{"formula": "PdGeS", "sg": "Pca21, No. 29", "xc": "r2SCAN+rVV10", "unit-cell volume [Å³]": 204.7, "number of formula units Z": 4}
{"formula": "VFe2Sn3", "sg": "Cmmm, No. 65", "xc": "PET-OMat-S (machine-learned potential)", "unit-cell volume (Z = 2) [Å³]": 225.2}
{"formula": "Ba2AgSb", "sg": "Fm-3m, No. 225", "xc": "PET-MAD-S 1.6 (machine-learned potential)", "unit-cell volume [Å³]": 579.2, "number of formula units Z": 4}
{"formula": "WC-type MoP", "xc": "PBE", "unit-cell volume [Å³]": 29.02, "number of atoms in the cell": 2}
{"formula": "Ag4SnSb", "sg": "P4/mmm, No. 123", "xc": "r2SCAN+D3(BJ)", "unit-cell volume (6 atoms) [Å³]": 119.4}
{"formula": "CoFe", "sg": "Pm-3m, No. 221", "xc": "MEAM (force field)", "remark": "doubtful: the cells may differ in a second way, such as a distortion that only some of them made, so their differences needn't come from the stated change", "unit-cell volume (Z = 1) [Å³]": 23.36, "volume per atom [Å³]": 11.68}
{"formula": "Ti2ZnAl3", "sg": "P63/mmc, No. 194", "xc": "r2SCAN", "unit-cell volume [Å³]": 185.5, "number of atoms in the cell": 12}
{"formula": "Pb2SbTaO6", "sg": "Pmm2", "xc": "rev-vdW-DF2", "unit-cell volume (10 atoms) [Å³]": 162.7, "volume per atom [Å³]": 16.27}
{"formula": "MgY2ScC", "sg": "P4/mmm, No. 123", "xc": "OFR2", "unit-cell volume (5 atoms) [Å³]": 112.8, "volume per atom [Å³]": 22.55}
{"formula": "Ca9Ge3O2", "sg": "P-3m1", "xc": "r2SCAN", "unit-cell volume (Z = 1) [Å³]": 322.3}
{"formula": "Mg5Hg3S8", "sg": "P3m1, No. 156", "xc": "PBEsol", "unit-cell volume (16 atoms) [Å³]": 377.6}
{"formula": "Y4Pd2O", "sg": "P21/m, No. 11", "xc": "r2SCAN", "unit-cell volume [Å³]": 330.8, "number of formula units Z": 2, "volume per atom [Å³]": 23.63}
{"formula": "LaSH", "sg": "P-6m2, No. 187", "xc": "r2SCAN", "unit-cell volume (Z = 1) [Å³]": 55.21, "volume per atom [Å³]": 18.40}
{"formula": "Tl2FeO5", "sg": "C2/c, No. 15", "xc": "r2SCAN+U", "unit-cell volume (Z = 4) [Å³]": 400.6}
{"formula": "InAl4P2N3", "sg": "R3m, No. 160", "xc": "r2SCAN", "unit-cell volume (hexagonal axes) [Å³]": 452.0, "number of atoms in the cell": 30}
{"formula": "Sr4SiGeO8", "sg": "Cmmm, No. 65", "xc": "PBEsol", "unit-cell volume (28 atoms) [Å³]": 346.0}
{"formula": "HfVB2", "sg": "Pmc21, No. 26", "xc": "PBEsol", "unit-cell volume [Å³]": 86.78, "number of atoms in the cell": 8}
{"formula": "SnSSe", "sg": "P63mc, No. 186", "xc": "PET-OMat-S+D3(BJ) (machine-learned potential)", "unit-cell volume (6 atoms) [Å³]": 145.3, "volume per atom [Å³]": 24.21}
{"formula": "MnFe2NiGe2", "sg": "P3m1, No. 156", "xc": "MACE-MPA-0 (machine-learned potential)", "unit-cell volume [Å³]": 73.64, "number of atoms in the cell": 6, "volume per atom [Å³]": 12.27}
{"formula": "Sn3S2Se2Te2", "sg": "P3m1", "xc": "rVV10", "unit-cell volume [Å³]": 250.6, "number of atoms in the cell": 9, "volume per atom [Å³]": 27.84}
{"formula": "Cs2ZnF4", "sg": "I4/mmm, No. 139", "xc": "r2SCAN+rVV10", "unit-cell volume [Å³]": 256.6, "number of atoms in the cell": 14, "volume per atom [Å³]": 18.33}
{"formula": "Cs2SnGeCl6", "sg": "Pm, No. 6", "xc": "r2SCAN", "unit-cell volume (10 atoms) [Å³]": 354.6, "volume per atom [Å³]": 35.46}
{"formula": "InSe", "sg": "Pnma, No. 62", "xc": "r2SCAN+rVV10", "unit-cell volume (Z = 8) [Å³]": 468.6}
{"formula": "TiW2Al6", "sg": "C222, No. 21", "xc": "r2SCAN", "unit-cell volume (18 atoms) [Å³]": 280.4}